Calculated properties

formula  symmetry  functional  result
trigonal C6In4Mg2Mo6Sc3  #165  r2SCAN  unit cell volume 642.6 Å³; number of formula units Z 2
BaIr2Zn  R3m  r2SCAN  volume of the conventional unit cell (hexagonal axes, Z = 3) 283.0 Å³
orthorhombic Al3As2BP2  #25  PBE  conventional cell volume (8 atoms) 157.4 Å³
orthorhombic B2Be3Pd  #44  r2SCAN  cell volume V (Z = 2) 101.3 Å³
GaAl2P3  Imm2  PET-OMAD-S+D3(BJ) (machine-learned potential)  unit cell volume (Z = 2) 238.0 Å³
monoclinic Bi4S3Se3  #10  SevenNet-l3i5+D3(BJ) (machine-learned potential)  unit cell volume 268.0 Å³; number of formula units Z 1
monoclinic Ge3Si  #11  PET-OMAD-S (machine-learned potential)  unit cell volume (8 atoms) 175.8 Å³
cubic F6FeTa  #225  PET-OMat-S (machine-learned potential)  cell volume V (Z = 4) 541.0 Å³
rhombohedral Ag2Te3  #166  r2SCAN+rVV10  conventional cell volume (hexagonal axes) 381.0 Å³; number of atoms in the cell 15; volume per atom 25.40 Å³
Mn2Fe3Co6Ge  Immm  PET-OMat-S (machine-learned potential)  cell volume V 281.8 Å³; number of formula units Z 2
trigonal Cu2Mg3  #164  PBEsol  conventional cell volume 89.01 Å³; number of formula units Z 1
tetragonal Cr3GeN  #113  r2SCAN  unit cell volume (Z = 2) 125.7 Å³
Sr6SnGeO2  Imm2  OFR2  unit-cell volume 519.7 Å³; number of formula units Z 2
cubic Ce2GeN4  #227  r2SCAN  unit cell volume (56 atoms) 831.6 Å³
monoclinic BeIr2Si  #4  r2SCAN  cell volume 99.20 Å³; number of atoms in the cell 8; volume per atom 12.40 Å³
ZrTi3O8  Cm  SevenNet-0+D3(BJ) (machine-learned potential)  unit cell volume 296.5 Å³; number of formula units Z 2
copper(II) aluminate spinel  -  CHGNet 0.3.0 (machine-learned potential)  conventional cell volume 542.0 Å³; number of formula units Z 8; volume per atom 9.679 Å³
orthorhombic Ge2HfO8Ti  #44  PBEsol  cell volume V 251.1 Å³; number of formula units Z 2
orthorhombic Cs2NpO5Rb  #63  r2SCAN  volume of the unit cell (36 atoms) 774.4 Å³
hexagonal GaRuZn2  #194  PET-OMat-S (machine-learned potential)  cell volume (8 atoms) 125.9 Å³
monoclinic BaGeS2  #6  PET-MAD-S 1.6 (machine-learned potential)  unit cell volume 106.3 Å³; number of formula units Z 1; volume per atom 26.58 Å³
cubic boron nitride  #216  r2SCAN+D3  cell volume (Z = 4) 46.72 Å³
orthorhombic Bi2O6Zn  #58  PBEsol  unit cell volume (18 atoms) 243.5 Å³
tetradymite-type Bi2Te2Se  R-3m  rev-vdW-DF2  volume of the unit cell (hexagonal axes, 15 atoms) 493.9 Å³; volume per atom 32.93 Å³
orthorhombic indium sesquioxide  #60  r2SCAN  conventional cell volume 246.8 Å³; number of formula units Z 4
tetragonal Co2GeS4  #121  r2SCAN+rVV10  volume of the conventional unit cell 275.8 Å³; number of atoms in the cell 14
Ba3SnMo4O16  C2  r2SCAN  conventional cell volume 794.4 Å³; number of atoms in the cell 48
InGa7P8  P3m1  GFN1-xTB (tight binding)  unit cell volume (16 atoms) 364.7 Å³; volume per atom 22.79 Å³
Hf2Ru6C  Fm-3m  r2SCAN  unit cell volume (36 atoms) 505.4 Å³
trigonal AsTe2  #164  PBEsol  unit-cell volume (3 atoms) 81.06 Å³
hexagonal molybdenum monoarsenide  #194  r2SCAN  unit cell volume 64.84 Å³; number of formula units Z 2; volume per atom 16.21 Å³
monoclinic Ba2Rh2Zn  #15  PET-MAD-S 1.6 (machine-learned potential)  unit cell volume (20 atoms) 487.6 Å³